Simulation summary

With r²SCAN+rVV10, we obtain for ScMgSbTe (P63mc) a unit cell volume (Z = 2) of 207.8 Å³. With PBEsol, we obtain for Ga2MnWO8 (Cmmm) a unit cell volume (24 atoms) of 244.6 Å³ and a volume per atom of 10.19 Å³. With LDA, we obtain for SrAu5 (F-43m) a unit cell volume (Z = 4) of 460.8 Å³. Calculations on Mo2RuIr5Al4 (I4/mmm) with PBEsol yield a unit cell volume (Z = 2) of 328.5 Å³ and a volume per atom of 13.69 Å³. Calculations on C6H10INO2 (P-1) with PET-OMat-S+D3(BJ) (machine-learned potential) yield a unit cell volume of 393.6 Å³, a number of formula units Z of 2 and a volume per atom of 9.839 Å³. Calculations on TbMgNi4 (F-43m) with r²SCAN yield a unit cell volume (Z = 4) of 333.4 Å³ and a volume per atom of 13.89 Å³. Calculations on SrYSn4 (I-4m2) with OFR2 yield a unit cell volume (12 atoms) of 357.4 Å³ and a volume per atom of 29.79 Å³. Calculations on LiPtSi (P4/nmm) with PBE yield a unit cell volume (6 atoms) of 103.9 Å³.